Simulation summary

Compound; Space group; Functional; Remark; Result
CaPdPtGe2; I-4m2; MACE-MPA-0 (machine-learned potential); -; "unit cell volume 191.5 Å³; number of atoms in the cell 10"
Ni2AgCuAl6; P3m1; DFT-PBEsol; -; "volume of the conventional unit cell 147.2 Å³; number of formula units Z 1"
CaPbAl4Te8; P422; DFT-PBE; -; "cell volume 456.0 Å³; number of formula units Z 1"
CaTiO3; Amm2; DFT (r2SCAN); -; cell volume (10 atoms) 116.0 Å³
ScInS2; P6_3/mmc; DFT (LDA); -; "volume of the unit cell (8 atoms) 166.0 Å³; volume per atom 20.75 Å³"
PtAg; P4/nmm; CHGNet 0.3.0 (machine-learned potential); -; "unit-cell volume (Z = 2) 66.77 Å³; volume per atom 16.69 Å³"
Nb5V; Cmmm; HSE12+SOC; doubtful: it relaxed to a cell whose proportions differ from the given one's by over 8%; "cell volume (12 atoms) 205.4 Å³; volume per atom 17.11 Å³"
Y2IrSi; Amm2; DFT (r2SCAN); -; "cell volume V 175.9 Å³; number of formula units Z 2; volume per atom 21.99 Å³"
MgZnO2; P3m1; vdW-DF-cx; -; "volume of the unit cell (4 atoms) 48.61 Å³; volume per atom 12.15 Å³"
copper dioxide (CuO2); Pbca; r²SCAN+U; -; "conventional cell volume 117.5 Å³; number of formula units Z 4"
SrN2; I4/mmm; DFT (r2SCAN); -; "volume of the conventional unit cell 92.52 Å³; number of atoms in the cell 6"
Sc2Zr4In3N3; C2/c; DFT (r2SCAN); -; "volume of the conventional unit cell 835.7 Å³; number of formula units Z 4"
Ti6Sb2H; P-4m2; DFT (r2SCAN); -; "volume of the conventional unit cell 144.4 Å³; number of atoms in the cell 9"
Sn4GeSi7; P3m1; DFT-PBEsol; -; "volume of the conventional unit cell 294.2 Å³; number of formula units Z 1"
Ca2NBr; R-3m; DFT (r2SCAN); -; volume of the conventional unit cell (hexagonal axes, 12 atoms) 244.2 Å³
Cu2Si2AsP3; C2; DFT (r2SCAN); -; cell volume (16 atoms) 292.6 Å³